1. Hf4C2S (R-3m): r²SCAN states at the Fermi level 0.26 per eV per atom
2. Sr₂NiAuAs₂ (#187): r²SCAN resistivity times mean free path along worst axis 268 ×10⁻¹⁶ Ω m²
3. NaCa₄(BO₃)₃ (#40): r²SCAN electrons per atom (filled shells, B 2p) 1.1, band centre from the valence band top (filled shells, B 2p) -4.16 eV, electrons per atom (filled shells, O 2p) 5.1, band centre from the valence band top (filled shells, O 2p) -2.46 eV
4. Ta3Sb(PO4)6 (R3), electrons: r2SCAN + SOC (remark: The electrons are so heavy that they may hop rather than move in bands, which the calculation assumes) Seebeck coefficient at 300 K (doping 1e+18 per cm³) -717 μV/K, Seebeck coefficient at 300 K (doping 1e+19 per cm³) -518 μV/K, Seebeck coefficient at 300 K (doping 1e+20 per cm³) -320 μV/K, Seebeck coefficient at 300 K (doping 1e+21 per cm³) -122 μV/K
5. Na₂AlSi₃ON₅ (#4): HSE06 computed least direct gap 5.26 eV
6. Fm-3m Cu(111) on P21/m PbTi3O7(001): r2SCAN+rVV10 (remark: this method failed a lab check: work of separation) work of separation 1.01 J/m²
7. TaMoB₂ (#38): r²SCAN colour CIELAB (L*) 77, colour CIELAB (a*) 0.00, colour CIELAB (b*) 6, colour CIELAB (C*) 6
8. β-SnS (Cmcm), electrons: r2SCAN + SOC (remark: The undoped crystal's own electrons and holes change the coefficient by 10 μV/K or more up to 10¹⁸ per cm³ at 600 K and up to 10¹⁹ at 900 K, and the second set's often at heavier doping and lower temperature too. Those values, of which some even have their sign reversed, hang on the gap, and on giving electrons and holes the same relaxation time. r2SCAN usually makes a gap too narrow. HSE06 gives these bands a gap of 0.55 eV) Seebeck coefficient at 600 K (doping 1e+18 per cm³) -143 μV/K, Seebeck coefficient at 600 K (doping 1e+19 per cm³) -254 μV/K, Seebeck coefficient at 600 K (doping 1e+20 per cm³) -100 μV/K
9. Ba3Fe2O8 (C2/m): r2SCAN+U (remark: has imaginary modes) most imaginary phonon frequency -32 cm-1, highest phonon frequency 813 cm-1, highest longitudinal phonon frequency at gamma 802 cm-1
10. Cs₃AuI₂ (#139): HSE06 computed smallest direct gap 3.389 eV, hole mass (harmonic mean over directions) 1.324 m_e, shear modulus (Hill average) 4.14 GPa, Young's modulus (Hill average) 10.65 GPa, elastic constant C11 13.61 GPa, elastic constant C12 8.81 GPa
11. TaW2Mo (Immm), (010) surface, 8.9 Å film: HSE06 (remark: doubtful: it includes the strain energy of another functional's geometry) surface energy 3.46 J/m²
12. Na2CdSiO4 (Pc): G0W0 from HSE06 least direct gap by G0W0 from HSE06 6.02 eV, excess of the least direct gap over the band gap by G0W0 from HSE06 0.11 eV
13. PdPt₂TeS₄Se (#1): SOGGA density of states within about 0.4 eV of the Fermi level 0.310 states/eV per atom
14. SrPt₄Au₈ (#139): r²SCAN formation energy -0.24 eV per atom
15. CaRhZnGa₂ (#119): r²SCAN width of hyperbolic range 0.00 eV, mean interband ε2 from 800 to 2500 nm 37
16. pyrite-type PtSb2 (Pa-3): HSE06, corrected for spin-orbit coupling computed least direct gap 0.38 eV; vs measured: smallest direct gap = 0.4 eV
17. Cs3K2AuSb2 (R-3m): rVV10 formation energy -0.56 eV per atom
18. 15R-SiC(11-20) surface, SiC termination above SiC, from the bulk band edges: HSE06 surface electron affinity 3.61 eV; vs measured: SiC (4H, P63mc): surface electron affinity = 3.17 eV
19. Cu₄Ag₂Au₅ (#12): r²SCAN electrons per atom (filled shells, Cu 3d) 9.8, band centre from the Fermi level (filled shells, Cu 3d) -2.46 eV, electrons per atom (filled shells, Ag 4d) 9.9, band centre from the Fermi level (filled shells, Ag 4d) -4.89 eV, electrons per atom (filled shells, Au 5d) 9.8, band centre from the Fermi level (filled shells, Au 5d) -4.63 eV
20. MgWO₄ (#15): r2SCAN + SOC valence spin splitting 0.00 meV, valence spin splitting coefficient α 0.00 eV Å, conduction spin splitting 0.00 meV, conduction spin splitting coefficient α 0.00 eV Å
21. HfTa₂Pt₂S₁₀ (#12), -1.5% biaxial strain parallel to (100): rVV10 lowest optical phonon at the zone centre (negative if imaginary) 47.54 cm⁻¹
22. TaWReS₆ (#8), 2D form, 2-layer slab: rVV10 (remark: doubtful) surface ionization energy 5.41 eV
23. AgMg2AlSe4 (I-42m), Be on Al's site, in the growth that favours it most: r2SCAN+rVV10 with HSE06 band edges (remark: further charges may be stable) formation energy with Fermi level at valence band top (charge 0) 1.16 eV, formation energy with Fermi level at valence band top (charge -1) 1.90 eV
24. MgP₂ (#96): r²SCAN (remark: signs depend on the cell's orientation) Pockels coefficient (r41) 0.06 pm/V
25. Pd₈Sn₂Sb (#12): r²SCAN interband ε2 (3 eV) 9.6, interband ε2 (5 eV) 6.6
26. film of hexagonal WSe₂(0001) on hexagonal SrAgP(0001): r2SCAN+rVV10 work of separation 0.613 J/m², shortest distance across 3.08 Å, interface dipole 2.18 eV
27. In₂AlN₃ (#36): HSE06 computed least direct gap 2.06 eV, computed band gap with spin-orbit coupling 2.06 eV
28. wurtz-stannite Cu₂MgSiSe₄, phosphorus incorporated on the silicon sublattice (PSi): HSE06 transition level above valence band (+1/0) 1.16 eV, transition level below conduction band (+1/0) 1.02 eV, transition level above valence band (0/-1) 1.49 eV, transition level below conduction band (0/-1) 0.69 eV
29. In₃GaPAs₃ (#156), tellurium incorporated on the arsenic sublattice (TeAs) (next to 3 Ga and 1 In), site fraction 1/12: r²SCAN lattice constant a 4.246 Å, lattice constant c 13.83 Å, mean distance from the doped site to its 4 nearest neighbours 2.815 Å, change in volume per atom 2.370 %
30. ScGaN2 (P3m1), at 1.5 GPa: PBEsol lowest optical phonon at the zone centre (negative if imaginary) 146.0 cm⁻¹, mean electronic relative permittivity 6.582, long-wavelength refractive index (mean over directions) 2.566, birefringence (extraordinary less ordinary index) -0.036
31. Ba₂Nb₂O₇ (#36), lanthanum incorporated on the barium sublattice (LaBa), site 4a: 0 0.2 0.43: r2SCAN with HSE06 band edges (remark: further charges may be stable) unpaired electrons (charge +1) 0.00, unpaired electrons (charge 0) 1
32. Ag₃AuSn (#8): MACE-MPA-0 (machine-learned potential) formation energy -0.05 eV per atom